DFT results

Compound; Space group; Case; Functional; Remark; Result
Al2SbAs; P-4m2; holes in the valence band; HSE06 + spin-orbit coupling; -; "Seebeck coefficient at 600 K (doping 1e+18 per cm³) 526 μV/K; Seebeck coefficient at 600 K (doping 1e+19 per cm³) 335 μV/K; Seebeck coefficient at 600 K (doping 1e+20 per cm³) 178 μV/K; Seebeck coefficient at 600 K (doping 1e+21 per cm³) 72 μV/K"
Ba2TeSe; R-3m; holes in the valence band; r2SCAN + spin-orbit coupling; -; "Seebeck coefficient at 600 K (doping 1e+18 per cm³) 582 μV/K; Seebeck coefficient at 600 K (doping 1e+19 per cm³) 387 μV/K; Seebeck coefficient at 600 K (doping 1e+20 per cm³) 215 μV/K; Seebeck coefficient at 600 K (doping 1e+21 per cm³) 100 μV/K"
zhangpeishanite (barium fluoride chloride); -; conduction-band electrons; HSE06 + spin-orbit coupling; -; "Seebeck coefficient at 600 K (doping 1e+18 per cm³) -511 μV/K; Seebeck coefficient at 600 K (doping 1e+19 per cm³) -315 μV/K; Seebeck coefficient at 600 K (doping 1e+20 per cm³) -136 μV/K"
AgZn2AlSe4; I-42m; holes in the valence band; HSE06 + spin-orbit coupling; -; "Seebeck coefficient at 600 K (doping 1e+18 per cm³) 642 μV/K; Seebeck coefficient at 600 K (doping 1e+19 per cm³) 445 μV/K; Seebeck coefficient at 600 K (doping 1e+20 per cm³) 261 μV/K; Seebeck coefficient at 600 K (doping 1e+21 per cm³) 119 μV/K"
Aurivillius-phase calcium bismuth tantalate; Cmc2_1; conduction-band electrons; HSE06 + spin-orbit coupling; -; "Seebeck coefficient at 600 K (doping 1e+18 per cm³) -603 μV/K; Seebeck coefficient at 600 K (doping 1e+19 per cm³) -405 μV/K; Seebeck coefficient at 600 K (doping 1e+20 per cm³) -212 μV/K; Seebeck coefficient at 600 K (doping 1e+21 per cm³) -83 μV/K"
Th3P4-type Th3Sb4; -; holes in the valence band; r2SCAN + spin-orbit coupling; The undoped crystal's own electrons and holes change the coefficient by 10 μV/K or more up to 10¹⁹ per cm³ at 300 K, up to 10²⁰ at 600 K and up to 10²⁰ at 900 K, and the second set's often at heavier doping and lower temperature too. Those values hang on the gap, and on giving electrons and holes the same relaxation time. r2SCAN usually makes a gap too narrow. HSE06 gives these bands a gap of 0.07 eV; "Seebeck coefficient at 600 K (doping 1e+18 per cm³) 9 μV/K; Seebeck coefficient at 600 K (doping 1e+19 per cm³) 50 μV/K; Seebeck coefficient at 600 K (doping 1e+20 per cm³) 208 μV/K; Seebeck coefficient at 600 K (doping 1e+21 per cm³) 97 μV/K"
gallium sesquisulfide; Cm; holes in the valence band; r2SCAN + spin-orbit coupling; -; "Seebeck coefficient at 600 K (doping 1e+18 per cm³) 697 μV/K; Seebeck coefficient at 600 K (doping 1e+19 per cm³) 498 μV/K; Seebeck coefficient at 600 K (doping 1e+20 per cm³) 301 μV/K; Seebeck coefficient at 600 K (doping 1e+21 per cm³) 114 μV/K"
Rb4OBr2; I4/mmm; holes; r2SCAN + spin-orbit coupling; The undoped crystal's own electrons and holes change the coefficient by 10 μV/K or more up to 10¹⁹ per cm³ at 900 K, and the second set's often at heavier doping and lower temperature too. Those values hang on the gap, and on giving electrons and holes the same relaxation time. r2SCAN usually makes a gap too narrow. HSE06 gives these bands a gap of 1.70 eV; "Seebeck coefficient at 600 K (doping 1e+18 per cm³) 758 μV/K; Seebeck coefficient at 600 K (doping 1e+19 per cm³) 561 μV/K; Seebeck coefficient at 600 K (doping 1e+20 per cm³) 363 μV/K; Seebeck coefficient at 600 K (doping 1e+21 per cm³) 165 μV/K"